DFT results

With Boltzmann equation in r²SCAN+U, we obtain for W2BaO6 [C2/m, no. 12] (remark: without scattering by spins) a ratio of the lattice thermal conductivity in r2SCAN+U at 300 K in the best direction to that in the worst of 2.01, a lattice thermal conductivity in r2SCAN+U at 300 K in the worst direction of 2.17 W/(m K) and a mean lattice thermal conductivity at 300 K by the Boltzmann equation in r2SCAN+U of 3.54 W/(m K).
With Boltzmann equation in r²SCAN+U, we obtain for BaFe(PO4)F2 [P21/c] (remark: without scattering by spins) a ratio of the lattice thermal conductivity in r2SCAN+U at 300 K in the best direction to that in the worst of 1.81, a lattice thermal conductivity in r2SCAN+U at 300 K in the worst direction of 1.39 W/(m K) and a mean lattice thermal conductivity at 300 K by the Boltzmann equation in r2SCAN+U of 1.90 W/(m K).